AuPS₄ (P-1, #2), holes | r²SCAN + SOC (remark: The undoped crystal's own electrons and holes change the coefficient by 10 μV/K or more up to 10¹⁸ per cm³ at 900 K, and the second set's often at heavier doping and lower temperature too. Those values hang on the gap, and on giving electrons and holes the same relaxation time. r2SCAN usually makes a gap too narrow. HSE06 gives these bands a gap of 1.90 eV) | 300 K Seebeck coefficient when doped to 1e+18 carriers per cubic centimeter 530 uV/K | 300 K Seebeck coefficient when doped to 1e+19 carriers per cubic centimeter 334 uV/K | 300 K Seebeck coefficient when doped to 1e+20 carriers per cubic centimeter 153 uV/K | 300 K Seebeck coefficient when doped to 1e+21 carriers per cubic centimeter 46 uV/K
SnW₂O₈ (P2/c, #13), absolute temperature 600 K | DFT-r2SCAN | phonon thermal conductivity in the a direction inside one 100 nm grain 3.4 W m-1 K-1 | lattice thermal conductivity κL of an individual 100 nm crystallite along the b axis 2.6 W m-1 K-1 | lattice thermal conductivity κL of an individual 100 nm crystallite along the c axis 3.5 W m-1 K-1
LiMgAlF₆ (P321, #150) | DFT-r2SCAN | E_above_hull 0.0 meV per atom | cohesive energy per atom 5.07 eV atom⁻¹ | mass density 3.19 g cm⁻³
MoCo (Pmma) | DFT-r2SCAN | volume per atom 13 Å³ per atom